First-principles data

1. ZnHf2Sb3 in P-4m2: DFT-r2SCAN bulk modulus 98 GPa
2. TiUBaO6 in P2_1/c: DFT-r2SCAN bulk modulus 77 GPa
3. Bi2SnSr2 in Immm: r2SCAN+rVV10 bulk modulus 40 GPa
4. Pt2PdCo2 in C2/m: PET-OMat-S (machine-learned potential) bulk modulus 179 GPa
5. HfRu2Si in Fm-3m: r2SCAN+rVV10 bulk modulus 253 GPa
6. Ga2CuPd in Fm-3m: DFT (LDA) bulk modulus 155 GPa
7. lithium fluoride (LiF), r2SCAN-optimized structure: RPA bulk modulus 78 GPa; vs experimental value: bulk modulus 67.1 GPa (NaCl structure, 298 K, adiabatic)
8. AlBiF6 in R-3: vdW-DF3-opt2 (remark: doubtful: it relaxed to a cell whose proportions differ from the given one's by over 8%) bulk modulus 28 GPa
9. VZr3P4 in P3m1: DFT-PBEsol bulk modulus 152 GPa
10. Zn2Tm in Imma: DFT-r2SCAN bulk modulus 79 GPa
11. TaNaO2 in P6_3/mmc: DFT-r2SCAN bulk modulus 171 GPa
12. Al12GaMg16 in Cm: DFT-r2SCAN bulk modulus 55 GPa
13. chalcopyrite copper aluminium disulphide in I-42d: BLYP bulk modulus 68 GPa; vs experimental value: bulk modulus 94 GPa (chalcopyrite)
14. SnSr5Se6 in C2/m: SevenNet-0 (machine-learned potential) bulk modulus 41 GPa
15. BaIrGeO6 in P312: DFT-HSE06 (remark: not the ground state) bulk modulus 107 GPa
16. AlNb8 in I4/mmm: DFT-r2SCAN bulk modulus 169 GPa